DFT results

Ge2MgPt2Sr in P-3m1, no. 164 was studied in r2SCAN, where its absorption of a small sphere in water (400 to 700 nm) equals 25 μm²/μm³ and its absorption of a small sphere in water (700 to 1350 nm) equals 4.4 μm²/μm³.